- L12 Ir₃Nb: PBEsol+DMFT electronic specific heat coefficient C_el/T 3.588 mJ/(mol K²)
- HfSi2O6 (space group C2/c): r²SCAN, harmonic, at constant volume C_V(298 K) from r2SCAN harmonic phonons 144.0 J/(mol K)
- tetragonal diiron boride (Fe2B) (space group I4/mcm): r²SCAN, quasi-harmonic to first order, at constant pressure, with the electrons' part, if any r2SCAN-calculated heat capacity Cp at room temperature 62.7 J/(mol K)
- FeMgY (space group Cmcm): r2SCAN ΔE_hull 114 meV atom⁻¹, energy of cohesion 3.46 eV per atom, electronic DOS g(E_F) 0.61 per eV per atom, Sommerfeld constant without mass enhancement 4.29 mJ/(mol K²), density 4.17 g/cc
- InTaHf₂ (space group P4/mmm): r2SCAN ΔE_hull 24 meV atom⁻¹, energy of cohesion 5.91 eV per atom, electronic DOS g(E_F) 0.79 per eV per atom, Sommerfeld constant without mass enhancement 7.44 mJ/(mol K²), density 13.01 g/cc, E_form (SOC) -0.145 eV per atom
- SnVSe₃Te (space group Cm), lattice parameters set to VPtSe₃Te values: PBEsol+DMFT electronic specific heat coefficient C_el/T 30.120 mJ/(mol K²)
- ZnIrY₂C (space group P4/mmm): r2SCAN ΔE_hull 63 meV atom⁻¹, energy of cohesion 5.48 eV per atom, electronic DOS g(E_F) 0.55 per eV per atom, Sommerfeld constant without mass enhancement 6.45 mJ/(mol K²), density 7.77 g/cc, E_form (SOC) -0.592 eV per atom
- a-Si₀.₇₇B₀.₁₈C₀.₀₅ (ρ = 2.479 g/cm³): r²SCAN+rVV10 (remark: a learned potential made the glass) S_vib at room temperature 2.20 k_B per atom, E_ZPE 70.0 meV atom⁻¹
- W₃Nb (space group Immm): r2SCAN ΔE_hull 11 meV atom⁻¹, energy of cohesion 7.64 eV per atom, electronic DOS g(E_F) 0.38 per eV per atom, Sommerfeld constant without mass enhancement 3.56 mJ/(mol K²), density 16.38 g/cc, E_form (SOC) -0.042 eV per atom
- RuTb₇I₁₂ (space group R3̄): r²SCAN+rVV10 ΔE_hull 3 meV atom⁻¹, electronic DOS g(E_F) 0.30 per eV per atom, Sommerfeld constant without mass enhancement 14.0 mJ/(mol K²), density 6.14 g/cc, net magnetic moment excluding 4f moments 1.01 μB per formula unit, E_form (SOC) -1.407 eV per atom
- G-phase Al₁₂Mn: PBEsol+DMFT electronic specific heat coefficient C_el/T 7.59 mJ/(mol K²)
- InTeBr (space group P2₁/c): r²SCAN+rVV10 vibrational entropy S_vib at T = 50 K 33.9 J/(mol K), vibrational entropy S_vib at T = 100 K 69.3 J/(mol K), vibrational entropy S_vib at T = 200 K 115.2 J/(mol K), vibrational entropy S_vib at T = 298 K 143.7 J/(mol K), vibrational entropy S_vib at T = 600 K 195.3 J/(mol K), vibrational entropy S_vib at T = 1000 K 233.4 J/(mol K)
- PtMoHf₂ (space group Fm3̄m): r2SCAN lowest zone-centre optic mode frequency (negative when imaginary) 133.2 1/cm, direction-averaged CLTE at room temperature 6.927 10⁻⁶/K, macroscopic Grüneisen parameter at room temperature 1.768, isobaric heat capacity C_p at room temperature 97.72 J/(mol K), third-law entropy at 298.15 K 146.28 J/(mol K)
- Zn₂CuNi₃ (space group P4/mmm): r2SCAN ΔE_hull 25 meV atom⁻¹, energy of cohesion 3.61 eV per atom, electronic DOS g(E_F) 0.38 per eV per atom, Sommerfeld constant without mass enhancement 5.34 mJ/(mol K²), density 9.06 g/cc
- AuSn with Co on 2 of 10 Au sites: r2SCAN volumetric change from elements to compound -1.54 %, energy of formation ΔE_f -0.143 eV/atom, energy above the convex hull of competing phases 0.024 eV/atom
- sodium triniobate (NaNb3O8) (space group Ibam): r2SCAN heat capacity at 50 K and constant volume 29 J/(mol K), heat capacity at 100 K and constant volume 91 J/(mol K), heat capacity at 200 K and constant volume 178 J/(mol K), heat capacity at 298 K and constant volume 224 J/(mol K), heat capacity at 600 K and constant volume 275 J/(mol K), heat capacity at 1000 K and constant volume 290 J/(mol K)